Computed values

r2SCAN meta-GGA gives AgLiIn2Se4 (I-4, #82) (remark: doubtful) a static dielectric constant of 9.4.

r2SCAN meta-GGA predicts that ZrSi2O6 (C2/c, #15) has a static dielectric constant of 7.4.

r2SCAN+U, with HSE06's ε∞ predicts that MnReF6 (R-3, #148) has a static dielectric constant of 5.4.

r2SCAN meta-GGA predicts that SrGeN2 (I-42d, #122) has a static dielectric constant of 14.4.

r2SCAN+U and HSE06 gives CoIrF6 (R-3, #148) a static dielectric constant of 5.0.

r2SCAN meta-GGA predicts that SrSbBiO6 (P312, #149) has a static dielectric constant of 9.8.

r2SCAN and r2SCAN+rVV10 gives Sr5P4 (Cmce) a static dielectric constant of 17.2.

r2SCAN meta-GGA predicts that Hf(SO4)2 (Pnma, #62) has a static dielectric constant of 10.0.

r2SCAN meta-GGA gives Sr5NbN5 (Pbcm) a static dielectric constant of 16.8.

r2SCAN and r2SCAN+rVV10 predicts that PtGeS4 (C2/m, #12) has a static dielectric constant of 13.7.

DFT (PBEsol) gives SrSiF6 (Fm-3m) (on the lattice of SrTiF6) a static dielectric constant of 6.7.

r2SCAN+D3(BJ) predicts that NaLiRaSnSe4 (I-4, #82) has a static dielectric constant of 9.4.